Crystal & Space group & Method & Result \\
\hline
Na2Pd(CN)4 & I41/a & HSE06 & unit cell volume (44 atoms) 771.3 Å³ \\
hafnium titanate (HfTiO4) & Pmma & r2SCAN+U & unit cell volume 152.9 Å³; number of atoms in the cell 12 \\
Cd5Zn2SSe6 & R3m & PBEsol & unit cell volume (hexagonal axes) 1089 Å³; number of formula units Z 3 \\
BaSrZr2O6 & Cmmm & SevenNet-l3i5 (machine-learned potential) & unit cell volume 299.5 Å³; number of formula units Z 2 \\
bismuth oxide (Bi2O3) & Fdd2 & r2SCAN & unit cell volume 706.0 Å³; number of atoms in the cell 40; volume per atom 17.65 Å³ \\
Gd8AgGa7O24 & P-1 & HSE06 & unit cell volume 459.6 Å³; number of atoms in the cell 40 \\
Ge2AsScO5 & P3m1 & rev-vdW-DF2 & unit cell volume (Z = 1) 131.5 Å³; volume per atom 14.61 Å³ \\
Sr2Pt6Sn & C2/m & PET-OMat-S (machine-learned potential) & unit cell volume (Z = 2) 368.3 Å³ \\
InGaSe2 & R3m & PET-OMat-S+D3(BJ) (machine-learned potential) & unit cell volume (hexagonal axes) 321.5 Å³; number of atoms in the cell 12 \\
MgPb3S3Se & Amm2 & PBEsol & unit cell volume 391.8 Å³; number of formula units Z 2 \\
InSn2I5 & I4/mcm & r2SCAN+rVV10 & unit cell volume (Z = 4) 1170 Å³; volume per atom 36.56 Å³ \\
GaMoTe2 & Cmmm & r2SCAN+rVV10 & unit cell volume (8 atoms) 212.9 Å³ \\
palladium (Pd) & Fm-3m & PBE & unit cell volume (4 atoms) 61.40 Å³ \\
NbCoSi & Pnma & MACE-MPA-0 (machine-learned potential) & unit cell volume 161.7 Å³; number of formula units Z 4 \\
Au2Si & Fm-3m & AM05 & unit cell volume (Z = 4) 209.3 Å³ \\
bismuth indate (BiInO3) & Pnma & r2SCAN & unit cell volume 274.8 Å³; number of atoms in the cell 20 \\
NbCu3 & Fm-3m & TM & unit cell volume (16 atoms) 208.0 Å³ \\
actinium oxychloride (AcOCl) & P4/nmm & HSE06 & unit cell volume 128.9 Å³; number of formula units Z 2; volume per atom 21.49 Å³ \\
V2Ir3Al & P4/mmm & HISS & unit cell volume (Z = 1) 79.57 Å³ \\
In2GaAlP4 & P3m1 & PBEsol & unit cell volume 182.1 Å³; number of formula units Z 1 \\
epsilon-indium monoselenide & P-6m2 & r2SCAN+D3(BJ) & unit cell volume (Z = 4) 236.5 Å³ \\
Zn2SiAs4 & I4_1/amd & r2SCAN+rVV10 & unit cell volume (Z = 4) 609.3 Å³ \\
Y3VCo8 & R3m & SevenNet-l3i5 (machine-learned potential) & unit cell volume (hexagonal axes) 520.5 Å³; number of formula units Z 3; volume per atom 14.46 Å³ \\
HfMoP2 & Imm2 & PET-OMat-S (machine-learned potential) & unit cell volume (Z = 2) 129.2 Å³; volume per atom 16.15 Å³ \\
Ag4WO5 & I4 & HSE06 & unit cell volume (20 atoms) 317.2 Å³; volume per atom 15.86 Å³ \\
SrAg2Al2 & P4/nmm & HSEsol & unit cell volume (Z = 2) 215.9 Å³; volume per atom 21.59 Å³ \\
Ir2PdGa3 & P4/mmm & HSE06 & unit cell volume 84.51 Å³; number of formula units Z 1 \\
BaRhWO6 & P312 & optPBE-vdW & unit cell volume 139.6 Å³; number of atoms in the cell 9 \\
LiAgF4 & P2_1/c & r2SCAN+D3(BJ) & unit cell volume (Z = 4) 301.3 Å³; volume per atom 12.55 Å³ \\
Mg2ZrVN4 & P2/m & r2SCAN & unit cell volume (8 atoms) 82.36 Å³ \\
Mn2Ni2Nb2O9 & P-3c1 & PBE+U & unit cell volume 345.0 Å³; number of formula units Z 2 \\
MnAgAu2 & P4/mmm & r2SCAN & unit cell volume 68.04 Å³; number of formula units Z 1; volume per atom 17.01 Å³ \\